First-principles data

When ZnCuTiHf (No. 216) is calculated with DFT (r2SCAN), the magnetic moment per formula unit is 0.00 μB.
We ran r²SCAN+SOC on antifluorite K2ReBr6 (Fm-3m) (remark: not the ground state) and found that its magnetic moment per formula unit is 2.93 μB.
When V₄GeSn₃ (No. 215) is calculated with r²SCAN+rVV10 (remark: not the ground state), the magnetic moment per formula unit is 11.24 μB.
We ran DFT (r2SCAN) on InHgNa (No. 187) and found that its magnetic moment per formula unit is 0.00 μB.